Calculated properties

According to r2SCAN+U, TlMn(CO3)2 [P-1] has a calculated E_g^dir of 1.42 eV and a calculated band-gap energy (incl. SOC) of 1.42 eV.

At the r2SCAN meta-GGA level, La4Rh2Ag5 [P2/m, no. 10] (remark: metallic, and in good metals electrons carry most of the heat) shows a bulk-to-shear modulus ratio of 3.42, a longitudinal wave velocity of 3.34 km/s, a shear-wave speed c_s of 1.53 km/s, a mean sound velocity v_m of 1.73 km/s, a Debye temperature of 177 K and a κ_L,min of 0.42 W/(m K).

According to r2SCAN+U and HSE06, SrCuCoF6 [C2] (remark: signs depend on the cell's orientation) has a piezo coefficient d34 of -5.3 pC/N and a piezo coefficient d36 of -17.7 pC/N.

According to r2SCAN shifted to the HSE06 gap, NaCdIn2(PO4)3 [C2/c, no. 15] has a refractive index at 589 nm at 47° to the c axis of 1.66, a n_b(589 nm) of 1.68 and a RI at 589 nm (vibration direction 22° from a) of 1.69.

At the r2SCAN meta-GGA level, Sr2Pd4Ge3Bi [P-4m2] shows a C11 of 121 GPa, a C12 of 53.7 GPa, a C13 of 82.8 GPa, a C33 of 116 GPa, a C44 of 25.2 GPa and a C66 of 23.9 GPa.

At the r2SCAN meta-GGA level, the (10-11) MgFe6Ge6 surface [P6/mmm, no. 191] shows a specific surface energy of 1.4 J/m2.

According to r2SCAN meta-GGA, Ca6Ti3Ta5N14 [P2/m, no. 10] (wavelength: 555, thickness: 200) has an a* (+ red, − green) of -3, a CIELAB b* of -13, a chroma √(a*² + b*²) of 13, a flat-surface solar absorptance of 50 %, a light transmittance τ_v of a layer of thickness 200 nm under daylight illumination of 2 % and an energy width of the hyperbolic regime of 0.00 eV.

At the r2SCAN+U+rVV10 level, MnIn3Cl5 [I4/mcm, no. 140] shows an n-type DOS effective mass of 1.1 m_e, an effective density of states at the conduction band edge at 300 K of 2.8e+19 cm⁻³, a separation between the lowest conduction band and the next one of the same spin of 0.58 eV, a hole mass of 0.66 m_e, a DOS effective mass m*_DOS (holes) of 1.7 m_e and a 300 K effective density of valence-band states N_V of 5.3e+19 cm⁻³.

At the r2SCAN+rVV10 level, C6H6N2O [P2_1/c, no. 14] shows a hull distance of 181 meV atom⁻¹, a cohesion energy of 5.03 eV/atom and a ρ of 1.47 g/cm^3.

According to r2SCAN+rVV10 shifted to the HSE06 gap, Rb2Au2PaTe4 [C2/m, no. 12] has a refractive index at 589 nm at 34° to the c axis of 2.73, a n_b(589 nm) of 3.10 and a RI at 589 nm (vibration direction 12° from a) of 3.16.

At the HSE06 hybrid DFT level, the point defect V_O in HfTi3O8 [P-1, no. 2] (site 2i at 0.42 0.63 0.65) (remark: further charges may be stable) shows a (+/2+) thermodynamic transition level above the valence band edge of 3.33 eV and a (+/2+) thermodynamic transition level below the conduction band edge of 0.73 eV.

According to r2SCAN meta-GGA, Ba4Ag3Au [Pmm2] has a D(E_F) of 0.76 per eV per atom.

According to mBEEF, the neutral point defect V_Ti (11-fold site) in Ti6AuAs2 [P31m, no. 157] (27-atom cell) (remark: doubtful: a label or description may not fit the structure that was computed) has a D(E) averaged from about 0.4 eV below to about 0.4 eV above E_F of 0.860 states/eV per atom.

At the HSE06 hybrid DFT level, the Ta_Hf-N_i complex in baddeleyite-type HfO2 (remark: Ta_Hf–N_i can rearrange into a lower defect; another spin is within 0.1 eV) shows a defect magnetic moment μ in the q = -4 state of 2 μB.

According to r2SCAN with HSE06 band edges, the point defect Rh_Zn in ZnRh2Se4 [Fd-3m, no. 227] (in the growth that favours it most) has a ΔE_f(q = 0) with the Fermi energy at the VBM of 0.63 eV, a ΔE_f(q = -1) with the Fermi energy at the VBM of 1.53 eV and a ΔE_f(q = -2) with the Fermi energy at the VBM of 2.95 eV.

According to HSEsol, Tc2GaAlSi2 [C2, no. 5] has a calculated E_g^dir of 1.47 eV, a calculated band-gap energy (incl. SOC) of 1.37 eV, a ρ of 7.39 g/cm^3 and an energy relative to competing phases of 86 meV atom⁻¹.